tetradymite-type Sb2Te2Se by vdW-DF3-opt2 → unit cell volume (hexagonal axes, 15 atoms) 460.1 Å³
SnZn2SiAs4 (No. 121) by MACE-MPA-0 (machine-learned potential) → volume of the unit cell (16 atoms) 386.6 Å³
Ta3Pb2KO10 (No. 1) by r2SCAN meta-GGA → unit cell volume 237.4 Å³, number of formula units Z 1
Rh2GdSi (No. 63) by r2SCAN meta-GGA → cell volume 284.2 Å³, number of formula units Z 4, volume per atom 17.76 Å³